We ran r²SCAN on AuGaAl in F-43m and found that its mean Bader charge (Au) is -2.35 e, its mean Bader charge (Ga) is 0.47 e and its mean Bader charge (Al) is 1.87 e.

We ran r²SCAN on KW2O5(AsO4) in P212121 and found that its mean Bader charge (K) is 0.91 e, its mean Bader charge (W) is 3.15 e, its mean Bader charge (As) is 2.88 e and its mean Bader charge (O) is -1.12 e.